First-principles data

* Zn₄P₂BrCl [I4̄]: HSE06 hybrid DFT unit cell volume 372.6 Å³, number of formula units Z 2
* copper vanadium selenide (Cu₃VSe₄) [P4̄3m]: WC unit cell volume (8 atoms) 167.7 Å³, volume per atom 20.96 Å³
* LiZr3P4 [Pm-3m]: r2SCAN meta-GGA conventional cell volume 147.2 Å³, number of atoms in the cell 8
* BaAg₂Sn₂ [C2/m]: r2SCAN meta-GGA unit cell volume 270.4 Å³, number of atoms in the cell 10
* LaHf₂Zn [P4/mmm]: r²SCAN+D3(BJ)-ATM cell volume 89.26 Å³, number of atoms in the cell 4, volume per atom 22.32 Å³
* Cd₈S₅Se₂Te [P3m1]: r2SCAN meta-GGA conventional cell volume 438.7 Å³, number of atoms in the cell 16, volume per atom 27.42 Å³
* AgCu₈Se₆ [R3̄]: r2SCAN meta-GGA cell volume (hexagonal axes) 834.3 Å³, number of atoms in the cell 45
* TaWS3Se [Cm]: r²SCAN+D3(BJ) unit cell volume 231.1 Å³, number of formula units Z 2
* Sc₂S₂Te [Immm]: DFT (PBEsol) unit cell volume 241.4 Å³, number of formula units Z 2, volume per atom 24.14 Å³
* Cd₃BeSeTe₃ [R3m]: HSE06 hybrid DFT cell volume (hexagonal axes) 728.6 Å³, number of atoms in the cell 24
* Ag2Ru3Te6S [Pmn21]: r²SCAN+rVV10 unit cell volume (Z = 2) 530.2 Å³
* LaGe₃ [P6₃/mmc]: r²SCAN-L unit cell volume 176.6 Å³, number of formula units Z 2, volume per atom 22.08 Å³
* Ni7AuAl4 [Pm]: r²SCAN+rVV10 conventional cell volume (Z = 1) 141.4 Å³
* MgSc2O [R-3m]: MS2 unit-cell volume (hexagonal axes) 207.6 Å³, number of atoms in the cell 12, volume per atom 17.30 Å³
* Ti₃WN₆ [Ia3̄]: r2SCAN meta-GGA unit-cell volume 850.4 Å³, number of atoms in the cell 80
* bismuth magnesium titanate (Bi₂MgTiO₆) [R3]: r2SCAN meta-GGA unit cell volume (hexagonal axes, Z = 3) 378.3 Å³